Calculated properties

Calculations on rhombohedral K3SbSeS3 (R3c) with r2SCAN+rVV10 yield a phonon free energy F_ph(50 K) of 27 meV/atom, a phonon free energy F_ph(100 K) of 22 meV/atom, a phonon free energy F_ph(200 K) of -2 meV/atom, a phonon free energy F_ph(298 K) of -36 meV/atom, a phonon free energy F_ph(600 K) of -185 meV/atom and a phonon free energy F_ph(1000 K) of -442 meV/atom.